First-principles data

Calculations on ZrNiCuAl [P-3m1, #164] with r²SCAN+rVV10 yield a volume of the unit cell (8 atoms) of 118.1 Å³.
Calculations on beta-antimony tetroxide [C2/c, #15] with HSE06 yield a volume of the unit cell of 309.4 Å³ and a number of atoms in the cell of 24.
With r²SCAN, we obtain for Ti5Ir4 [P-3m1] a volume of the unit cell of 135.1 Å³, a number of formula units Z of 1 and a volume per atom of 15.01 Å³.
Calculations on zinc-blende strontium oxide with rigid-ion Morse (force field) yield a volume of the unit cell of 185.4 Å³ and a number of atoms in the cell of 8.
Calculations on magnesium orthosilicate (Mg2SiO4) [I-42d, #122] with PET-OMAD-S (machine-learned potential) yield a volume of the unit cell of 311.2 Å³ and a number of atoms in the cell of 28.
Calculations on Sc3RhGaAl2Si2 [Amm2, #38] with r²SCAN yield a volume of the unit cell (Z = 2) of 303.8 Å³.
With PET-OMat-S (machine-learned potential), we obtain for Fe4O5 [Cmcm] (remark: not the ground state) a volume of the unit cell (Z = 4) of 376.7 Å³ and a volume per atom of 10.46 Å³.
With revPBE+D3, we obtain for cesium hexafluoroantimonate (CsSbF6) [R-3, #148] a volume of the unit cell (hexagonal axes) of 460.4 Å³ and a number of atoms in the cell of 24.
With GGA-PBEsol, we obtain for beta-copper pyrophosphate a volume of the unit cell (Z = 2) of 243.7 Å³.
With r²SCAN, we obtain for Hf4AsN4Te [P-3m1, #164] a volume of the unit cell (10 atoms) of 157.5 Å³.
Calculations on MnFe2Ni9 [P-3m1, #164] with PET-OMat-S (machine-learned potential) yield a volume of the unit cell of 133.3 Å³, a number of atoms in the cell of 12 and a volume per atom of 11.11 Å³.
Calculations on Sc2AgIn [Fm-3m, #225] with r²SCAN yield a volume of the unit cell (16 atoms) of 340.5 Å³ and a volume per atom of 21.28 Å³.